Within HSE, rhombohedral Ta2Nb3Ge in R-3m is found to have a cell volume (hexagonal axes) of 318.7 Å³ and a number of atoms in the cell of 18. La6Co2Pt in P-31m was studied in SevenNet-0 (machine-learned potential) (remark: doubtful: it relaxed to a cell whose proportions differ from the given one's by over 8%), where its cell volume equals 285.5 Å³ and its number of atoms in the cell equals 9.